- monoclinic CsSeO3 (P21/m): diffusion Monte Carlo on cohesion (with LDA's fixed nodes, against r2SCAN) correction by diffusion Monte Carlo to the cohesive energy -0.09 eV per atom
- monoclinic Be6AsP3 (C2): diffusion Monte Carlo on cohesion (with LDA's fixed nodes, against r2SCAN) correction by diffusion Monte Carlo to the cohesive energy -0.29 eV per atom
- LiCaAs (Pnma): diffusion Monte Carlo on cohesion (with LDA's fixed nodes, against r2SCAN+rVV10) correction by diffusion Monte Carlo to the cohesive energy -0.19 eV per atom